Computed values

formula & space group & theory & remark & result \\
\hline
Cu5Sn & R32 & DFT-PBEsol & - & conventional cell volume (hexagonal axes) 233.2 Å³; number of atoms in the cell 18 \\
BaVC & #129 & DFT (r2SCAN) & - & conventional cell volume 475.6 Å³; number of atoms in the cell 18; volume per atom 26.42 Å³ \\
NiAg$_2$Ir$_4$ & #8 & DFT (r2SCAN) & - & conventional cell volume 201.6 Å³; number of atoms in the cell 14 \\
MgNi2Zn & Fm-3m & DFT (r2SCAN) & - & conventional cell volume (16 atoms) 198.6 Å³ \\
antifluorite dirubidium oxide & - & hybrid DFT (HSE06) & - & conventional cell volume (Z = 4) 310.7 Å³ \\
HgGa$_4$As$_4$S & #160 & DFT (r2SCAN) & - & conventional cell volume (hexagonal axes, 30 atoms) 699.4 Å³ \\
Sc2TiNb3Mo3Ga3 & Cmm2 & PET-OMAD-S (machine-learned potential) & - & conventional cell volume 398.1 Å³; number of formula units Z 2 \\
Sc$_4$Ga$_3$BN$_8$ & #6 & DFT-PBE & - & conventional cell volume 198.5 Å³; number of atoms in the cell 16 \\
Ca$_2$Pt$_2$Ge & #15 & DFT (r2SCAN) & - & conventional cell volume (20 atoms) 420.2 Å³ \\
LiZr2S3 & P321 & DFT (r2SCAN) & - & conventional cell volume (24 atoms) 419.0 Å³; volume per atom 17.46 Å³ \\
BiBO3 & P212121 & DFT (r2SCAN) & - & conventional cell volume (Z = 4) 259.4 Å³ \\
ordered Sn$_{0.5}$Si$_{0.5}$O$_2$ & #7 & rigid-ion Morse (force field) & doubtful: it relaxed to a cell whose proportions differ from the given one's by over 8% & conventional cell volume 199.2 Å³; number of atoms in the cell 12; volume per atom 16.60 Å³ \\